Simulation summary

Gd2MoO6 (I4_1/acd), 155Gd Mössbauer spectroscopy; r²SCAN; Gd isomer shift relative to the SmPd3 source 0.54 mm/s; signed quadrupole coupling constant (QCC) of Gd 4.30 mm/s; EFG Vzz (Gd) 9.78 ×10²¹ V/m²; gadolinium electric field gradient (EFG) asymmetry parameter 0.52